Simulation summary

Q: What does HSE03 give for SrLiSn (No. 187)?
A: The mean atomic volume is 28.6 Å³ per atom.

Q: What does optB88-vdW give for Ge_{Ga} in PdNiGa (No. 129) (sublattice concentration 1/8) (remark: doubtful: it includes the strain energy of another functional's geometry)?
A: The energy of substitution is -0.04 eV.

Q: What does r2SCAN give for a (311) slab of TiW2Fe (No. 225)?
A: The WF is 3.81 eV.

Q: What does PBEsol give for Ca2Pt2GaSn3 (No. 8) (at a pressure of 0.5 GPa)?
A: The DOS within ~0.2 eV of EF is 0.319 states/eV per atom.

Q: What does MACE-MPA-0 (machine-learned potential) give for CdMnO3 (No. 140) (remark: not the ground state)?
A: The lowest Γ-point phonon frequency excluding acoustic modes (imaginary reported as negative) is -159.7 cm⁻¹.

Task: estimate the r2SCAN+SOC result for Ca2Ag2US6 (C2/m).
Answer: hole-band spin splitting 0.00 meV, coefficient α of the SOC-induced valence-band spin splitting 0.00 eV Å, magnitude of the conduction-band spin splitting 0.00 meV and spin-splitting coefficient α for conduction electrons 0.00 eV Å

Q: What does HSE06 give for SrTa2N4 (No. 14)?
A: The computed bandgap energy is 3.95 eV.

Q: What does r2SCAN+rVV10 give for I4/mmm Ba2ZrO4(110) on Cmc21 Si2N2O(100), fit 2?
A: The minimum atom–atom distance between film and substrate is 1.63 angstrom.